rhombohedral MgNpCl₆ (R3̄) | r2SCAN+rVV10 | me*: 13.00 m_e
PtSeO3 (P21/m) | r2SCAN+rVV10 | me*: 1.90 m_e
rhombohedral Al₆Si₅ (R3̄c), under uniaxial strain of -1% in the [0001] direction | DFT-LDA | me*: 0.38 m_e
rhombohedral Rb₂SmInI₆ (R3) | r2SCAN+rVV10 | me*: 0.87 m_e
monoclinic ScBiSb₂Se₂Te₄ (Pm) | rVV10 | me*: 0.25 m_e
Mg2RuH6 (Fm-3m), at 12 GPa | DFT-LDA | me*: 0.66 m_e
monoclinic CdHgZn₂Te₄ (Pm), (001)-plane biaxial strain: -1.2% | HSE06 hybrid DFT | me*: 0.09 m_e
monoclinic POF (P2₁), uniaxial [001] strain of +3.6%, laterally clamped | r2SCAN+D3(BJ) | me*: 2.02 m_e